Simulation summary

PtSnBi3 (C2/m) was studied in r2SCAN+rVV10, where its N_5d(EF) of Pt in states/(eV·Pt atom) equals 0.13, its N_5s(EF) of Sn in states/(eV·Sn atom) equals 0.041, its N_5p(EF) of Sn in states/(eV·Sn atom) equals 0.30, its N_6s(EF) of Bi in states/(eV·Bi atom) equals 0.023 and its N_6p(EF) of Bi in states/(eV·Bi atom) equals 0.28. Ni2Pt2Zn3 (C2/m) was studied in r²SCAN, where its N_3d(EF) of Ni in states/(eV·Ni atom) equals 0.93, its N_5d(EF) of Pt in states/(eV·Pt atom) equals 0.39 and its N_3d(EF) of Zn in states/(eV·Zn atom) equals 0.012. Tb2Ni3B6 (Cmmm) was studied in r²SCAN, where its N_5d(EF) of Tb in states/(eV·Tb atom) equals 0.42, its N_3d(EF) of Ni in states/(eV·Ni atom) equals 0.46 and its N_2p(EF) of B in states/(eV·B atom) equals 0.16. Within r²SCAN, Ca2Pd6Sn (P-3m1) is found to have a N_3d(EF) of Ca in states/(eV·Ca atom) of 0.17, a N_4d(EF) of Pd in states/(eV·Pd atom) of 0.18, a N_5s(EF) of Sn in states/(eV·Sn atom) of 0.068 and a N_5p(EF) of Sn in states/(eV·Sn atom) of 0.38. V14CrIr (Cmmm) was studied in r²SCAN, where its N_3d(EF) of V in states/(eV·V atom) equals 1.08, its N_3d(EF) of Cr in states/(eV·Cr atom) equals 0.86 and its N_5d(EF) of Ir in states/(eV·Ir atom) equals 0.22. Within r2SCAN+rVV10, Cs2Np2PuTe6 (C2/m) is found to have a N_6d(EF) of Np in states/(eV·Np atom) of 0.044, a N_5f(EF) of Np in states/(eV·Np atom) of 0.099, a N_6d(EF) of Pu in states/(eV·Pu atom) of 0.010, a N_5f(EF) of Pu in states/(eV·Pu atom) of 0.60, a N_5s(EF) of Te in states/(eV·Te atom) of 0.001 and a N_5p(EF) of Te in states/(eV·Te atom) of 0.037. Co2Pd3 (R-3m) was studied in r²SCAN, where its N_3d(EF) of Co in states/(eV·Co atom) equals 0.96 and its N_4d(EF) of Pd in states/(eV·Pd atom) equals 0.82. Hf2V3Rh (R-3m) was studied in r²SCAN, where its N_5d(EF) of Hf in states/(eV·Hf atom) equals 0.27, its N_3d(EF) of V in states/(eV·V atom) equals 0.55 and its N_4d(EF) of Rh in states/(eV·Rh atom) equals 0.20. Within r²SCAN, Hf6IrGa2 (P-62m) is found to have a N_5d(EF) of Hf in states/(eV·Hf atom) of 1.11, a N_5d(EF) of Ir in states/(eV·Ir atom) of 0.42, a N_4s(EF) of Ga in states/(eV·Ga atom) of 0.018 and a N_4p(EF) of Ga in states/(eV·Ga atom) of 0.23. type-II clathrate RbNa2Ge17 was studied in r²SCAN, where its N_4s(EF) of Ge in states/(eV·Ge atom) equals 0.11 and its N_4p(EF) of Ge in states/(eV·Ge atom) equals 0.23. Within r²SCAN, Cr3Fe2Si2 (R3m) is found to have a N_3d(EF) of Cr in states/(eV·Cr atom) of 0.66, a N_3d(EF) of Fe in states/(eV·Fe atom) of 0.97 and a N_3p(EF) of Si in states/(eV·Si atom) of 0.057. Within r²SCAN, PdPt3Si2 (Pmc21) is found to have a N_4d(EF) of Pd in states/(eV·Pd atom) of 0.10, a N_5d(EF) of Pt in states/(eV·Pt atom) of 0.10 and a N_3p(EF) of Si in states/(eV·Si atom) of 0.18.